PBEsol+DMFT predicts that a S(B) center in FeMn2B2 [P4/mbm, #127] (12.5% S substitution) has a maximum dynamically screened moment of a d shell in the paramagnetic state of 1.730 μ_B and a largest equal-time local magnetic moment of any d shell of 2.510 μ_B. PBEsol+DMFT gives PdSrF6 [R-3m, #166] a maximum dynamically screened moment of a d shell in the paramagnetic state of 0.078 μ_B and a largest equal-time local magnetic moment of any d shell of 1.012 μ_B. PBEsol+DMFT predicts that a neutral Sb(Ni) center (5-fold site) in Ni3PtSr2Sb4 [P-4m2, #115] (30-atom supercell) has a maximum dynamically screened moment of a d shell in the paramagnetic state of 0.171 μ_B and a largest equal-time local magnetic moment of any d shell of 0.990 μ_B. PBEsol+DMFT predicts that PtRu [Pmma, #51] (constrained to the FePt lattice) has a maximum dynamically screened moment of a d shell in the paramagnetic state of 0.251 μ_B, a largest equal-time local magnetic moment of any d shell of 1.604 μ_B and a quasiparticle mass enhancement of 1.181. PBEsol+DMFT predicts that AuTiZr [I4mm, #107] has a maximum dynamically screened moment of a d shell in the paramagnetic state of 0.110 μ_B, a largest equal-time local magnetic moment of any d shell of 1.642 μ_B and a quasiparticle mass enhancement of 1.083. PBEsol+DMFT gives L12 Co3Ti (-0.75% [111] uniaxial strain) a maximum dynamically screened moment of a d shell in the paramagnetic state of 0.304 μ_B, a largest equal-time local magnetic moment of any d shell of 1.616 μ_B and a quasiparticle mass enhancement of 1.595. PBEsol+DMFT predicts that ZrCo2In [Fm-3m] has a maximum dynamically screened moment of a d shell in the paramagnetic state of 0.480 μ_B, a largest equal-time local magnetic moment of any d shell of 1.464 μ_B and a quasiparticle mass enhancement of 1.977. PBEsol+DMFT predicts that manganese aluminum boride MAB phase has a maximum dynamically screened moment of a d shell in the paramagnetic state of 0.450 μ_B, a largest equal-time local magnetic moment of any d shell of 1.859 μ_B and a quasiparticle mass enhancement of 1.615. PBEsol+DMFT predicts that CuAl2-type iron digermanide has a maximum dynamically screened moment of a d shell in the paramagnetic state of 0.789 μ_B and a largest equal-time local magnetic moment of any d shell of 1.824 μ_B. PBEsol+DMFT gives GaMn4Hf [F-43m, #216] a maximum dynamically screened moment of a d shell in the paramagnetic state of 0.914 μ_B and a largest equal-time local magnetic moment of any d shell of 2.220 μ_B. PBEsol+DMFT predicts that MnMgSe2 [P-4m2, #115] ((001) in-plane biaxial strain of +1%) has a maximum dynamically screened moment of a d shell in the paramagnetic state of 4.807 μ_B and a largest equal-time local magnetic moment of any d shell of 4.827 μ_B. PBEsol+DMFT gives Ga4Fe3Mn [P4/mmm, #123] a maximum dynamically screened moment of a d shell in the paramagnetic state of 2.276 μ_B and a largest equal-time local magnetic moment of any d shell of 2.784 μ_B. PBEsol+DMFT predicts that Al2AuNb [P4/mmm, #123] has a maximum dynamically screened moment of a d shell in the paramagnetic state of 0.116 μ_B, a largest equal-time local magnetic moment of any d shell of 1.727 μ_B and a quasiparticle mass enhancement of 1.100. PBEsol+DMFT predicts that cupric oxide [P4_2/mmc, #131] ((110) in-plane biaxial strain of +2.25%) has a maximum dynamically screened moment of a d shell in the paramagnetic state of 0.834 μ_B and a largest equal-time local magnetic moment of any d shell of 0.937 μ_B. PBEsol+DMFT predicts that Co4MoTi3 [R-3m, #166] has a maximum dynamically screened moment of a d shell in the paramagnetic state of 0.625 μ_B, a largest equal-time local magnetic moment of any d shell of 1.810 μ_B and a quasiparticle mass enhancement of 1.762. PBEsol+DMFT predicts that Rb2MnI6 [Fm-3m] has a maximum dynamically screened moment of a d shell in the paramagnetic state of 3.771 μ_B and a largest equal-time local magnetic moment of any d shell of 3.937 μ_B. PBEsol+DMFT gives Y3Ru2Ni [P4/mmm] (+1% biaxial strain in the (110) plane) a maximum dynamically screened moment of a d shell in the paramagnetic state of 0.080 μ_B, a largest equal-time local magnetic moment of any d shell of 1.441 μ_B and a quasiparticle mass enhancement of 1.131. PBEsol+DMFT gives dicobalt boride [I4/mcm, #140] a maximum dynamically screened moment of a d shell in the paramagnetic state of 0.435 μ_B and a largest equal-time local magnetic moment of any d shell of 1.483 μ_B. PBEsol+DMFT gives ordered Zr0.5Ti0.5FeIrGa [P-4m2, #115] a maximum dynamically screened moment of a d shell in the paramagnetic state of 0.191 μ_B, a largest equal-time local magnetic moment of any d shell of 1.692 μ_B and a quasiparticle mass enhancement of 1.432.